Computed values

Within r2SCAN+rVV10, WZn3As4 in P-1 is found to have a ΔEf of -0.07 eV per atom.
Within r2SCAN, C2 Fe1 La1 in Cc, #9 is found to have a ΔEf of -0.20 eV per atom.
N3 Ti2 Zr2 in C2/m, #12 was studied in r2SCAN+rVV10+SOC (remark: doubtful: it includes the strain energy of another functional's geometry), where its ΔEf equals -1.84 eV per atom.
Within r2SCAN+U, Cs1 Np3 O9 in P-1, #2 is found to have a ΔEf of -2.92 eV per atom.
Within r2SCAN+U+rVV10, Fe2(NH3)10OCl4·8NH3 in P-1, #2 is found to have a ΔEf of -0.49 eV per atom.
Within vdW-DF2, Ruddlesden-Popper Ba4Zr3S10 in I4/mmm, #139 (remark: doubtful: it includes the strain energy of another functional's geometry) is found to have a ΔEf of -2.11 eV per atom.
K1 Li1 Te2 Zn1 in P3m1, #156 was studied in PBEsol, where its ΔEf equals -0.79 eV per atom.
Within PET-OMAD-S (machine-learned potential), B3 Nb2 V1 Zr1 in Cm, #8 is found to have a ΔEf of -0.39 eV per atom.
Within r2SCAN+rVV10, Ag1 Ba1 Sc1 Se3 in Cmcm, #63 is found to have a ΔEf of -1.67 eV per atom.
Within r2SCAN, In4 O8 Si1 in C2/m, #12 is found to have a ΔEf of -1.89 eV per atom.
Within r2SCAN+rVV10, Br2 F1 In1 Sn1 in P21/m, #11 is found to have a ΔEf of -1.25 eV per atom.
Sr2IrCuC in P4/mmm was studied in HSE06 (remark: doubtful: it includes the strain energy of another functional's geometry), where its ΔEf equals -0.13 eV per atom.
Ca1 Ge2 Hf1 in Pnma, #62 was studied in r2SCAN, where its ΔEf equals -0.60 eV per atom.
Within rev-vdW-DF2, C4 Si2 V1 W1 in P3m1, #156 (remark: doubtful: it includes the strain energy of another functional's geometry) is found to have a ΔEf of 0.10 eV per atom.
C1 N5 Ti2 V4 in P3m1, #156 was studied in PET-OMat-S (machine-learned potential), where its ΔEf equals -1.11 eV per atom.
Ca1 Ir2 Si1 in I41/amd, #141 was studied in r2SCAN, where its ΔEf equals -0.83 eV per atom.